First-principles data

| Formula | Space group | Theory | Result |
|---|---|---|---|
| tetragonal AsPd3 | I-4 | DFT (PBEsol) | unit cell volume (Z = 8) 478.3 Å³; volume per atom 14.95 Å³ |
| GdCo4Ni | Cmmm | DFT (PBEsol) | unit cell volume 159.1 Å³; number of formula units Z 2; volume per atom 13.26 Å³ |